Simulation summary

- triclinic NbS2Br2 (space group P-1, triclinic): r2SCAN+rVV10 vibrational free energy (50 K) 39 meV/atom, vibrational free energy (100 K) 35 meV/atom, vibrational free energy (200 K) 18 meV/atom, vibrational free energy (298 K) -10 meV/atom, vibrational free energy (600 K) -136 meV/atom, vibrational free energy (1000 K) -360 meV/atom
- tetragonal LaNiBN (space group P4/nmm, tetragonal): r²SCAN vibrational free energy (50 K) 59 meV/atom, vibrational free energy (100 K) 57 meV/atom, vibrational free energy (200 K) 46 meV/atom, vibrational free energy (298 K) 26 meV/atom, vibrational free energy (600 K) -72 meV/atom, vibrational free energy (1000 K) -258 meV/atom